First-principles data

GGA-PBEsol predicts that KNa2YBr3Cl3 (space group P1, no. 1) has a volume of the unit cell (10 atoms) of 300.7 Å³.

HSE12 gives Co2PtAl3 (space group P4/mmm) a volume of the conventional unit cell (6 atoms) of 72.54 Å³.

PET-OMat-S (machine-learned potential) gives NaC (space group Immm, no. 71) a volume of the conventional unit cell of 144.9 Å³ and a number of formula units Z of 4.

r²SCAN predicts that GdPtBe (space group Pnma, no. 62) has a unit cell volume of 213.1 Å³ and a number of atoms in the cell of 12.

r²SCAN gives Ca2SeS (space group P-6m2, no. 187) a unit cell volume (4 atoms) of 99.48 Å³.

GGA-PBEsol predicts that Pr2Cu2GeSn (space group P-6m2, no. 187) has a unit cell volume (6 atoms) of 128.6 Å³.

r2SCAN+U+rVV10 predicts that LiTi2Cl6 (space group C2) has a cell volume of 790.2 Å³ and a number of formula units Z of 4.

r²SCAN gives Mn3Cu3As2P (space group P-62m) a unit cell volume of 131.3 Å³, a number of formula units Z of 1 and a volume per atom of 14.59 Å³.

GGA-PBE gives CsCu2Cl3 (space group Cmcm, no. 63) a volume of the conventional unit cell of 686.2 Å³, a number of formula units Z of 4 and a volume per atom of 28.59 Å³.

r2SCAN+U predicts that Ca6MoO8 (space group I4/mmm) has a cell volume V (30 atoms) of 425.1 Å³.

r²SCAN gives Nb7Mo (space group I4/mmm) a unit cell volume (Z = 2) of 282.6 Å³ and a volume per atom of 17.66 Å³.

PET-OMat-S (machine-learned potential) predicts that Ta3Nb3P4N2 (space group P1) has a conventional cell volume (12 atoms) of 173.8 Å³.

vdW-DF3-opt1 predicts that Mg2CdO3 (space group P-3m1, no. 164) has a unit-cell volume of 63.40 Å³, a number of atoms in the cell of 6 and a volume per atom of 10.57 Å³.

optB88-vdW gives CuAg2In (space group I4/mmm) a volume of the conventional unit cell of 143.6 Å³, a number of atoms in the cell of 8 and a volume per atom of 17.95 Å³.

GGA-PBEsol predicts that Y2HfNiCu2Al3 (space group Amm2, no. 38) has a cell volume V of 312.8 Å³ and a number of atoms in the cell of 18.

r²SCAN predicts that Pd5In (space group Cmmm) has a unit cell volume of 187.1 Å³ and a number of atoms in the cell of 12.

r²SCAN predicts that YbFe2P2 (space group I4/mmm, no. 139) has a cell volume (10 atoms) of 136.8 Å³ and a volume per atom of 13.68 Å³.

HSE gives Zn3WN4 (space group P-43m, no. 215) a cell volume of 97.84 Å³ and a number of formula units Z of 1.

DFT-LDA gives Cs2TaVN4 (space group I-4, no. 82) a unit cell volume of 299.7 Å³ and a number of formula units Z of 2.

GGA-PBE gives L12 Ni3Fe (space group Pm-3m, no. 221) a unit cell volume (4 atoms) of 44.50 Å³.

HSE predicts that Rb2MgIBr3 (space group C2/m) has a cell volume V of 534.1 Å³, a number of formula units Z of 2 and a volume per atom of 38.15 Å³.

PET-OMat-S (machine-learned potential) predicts that VCrSe2 (space group C2/m, no. 12) (remark: doubtful) has a volume of the unit cell of 142.7 Å³ and a number of formula units Z of 2.

DFT-LDA predicts that marcasite-type OsSb2 has a unit-cell volume of 125.4 Å³ and a number of formula units Z of 2.

CHGNet 0.3.0 (machine-learned potential) gives Ba2HoTaO6 (space group I4/m) (remark: doubtful) a unit cell volume (Z = 2) of 308.7 Å³.